Simulation summary

| crystal | symmetry | case | functional | calculated band-gap energy [eV] | experiment |
|---|---|---|---|---|---|
| beta-Ga2Se3 | Cc | on the r2SCAN structure | LAK | 1.96 | band gap = 2.04 eV (β, 77 K, indirect, electroabsorption) |